First-principles data

r²SCAN run on SrAu2Al2 (P4/nmm) finished: electron-phonon coupling strength = 0.51, Σλ_ν/λ for the three lowest phonon branches (ν = 1–3) = 34 %, SC transition temperature (Tc) = 0.69 K, anisotropic superconducting transition temperature = 0.72 K, McMillan Tc = 0.87 K, Allen–Dynes Tc = 0.89 K
PBEsol + SOC run on LuZnSn2 (P4/nmm) finished: electron-phonon coupling strength = 0.57, Σλ_ν/λ for the three lowest phonon branches (ν = 1–3) = 39 %, SC transition temperature (Tc) = 1.0 K, anisotropic superconducting transition temperature = 1.1 K, McMillan Tc = 1.2 K, Allen–Dynes Tc = 1.2 K
r²SCAN run on Sc8As4S3 (C2/m) finished: electron-phonon coupling strength = 0.31, Σλ_ν/λ for the three lowest phonon branches (ν = 1–3) = 8 %, SC transition temperature (Tc) = 0.00 K, anisotropic superconducting transition temperature = 0.00 K, electronic specific heat coefficient γ including electron-phonon enhancement = 23 mJ/(K² mol of formula units), spin-summed density of states at the Fermi energy = 0.49 per eV per atom
PBEsol + SOC run on CaScPt2 (P4/mmm) finished: electron-phonon coupling strength = 0.26, Σλ_ν/λ for the three lowest phonon branches (ν = 1–3) = 49 %, SC transition temperature (Tc) = 0.00 K, anisotropic superconducting transition temperature = 0.00 K, electronic specific heat coefficient γ including electron-phonon enhancement = 5.9 mJ/(K² mol of formula units), spin-summed density of states at the Fermi energy = 0.50 per eV per atom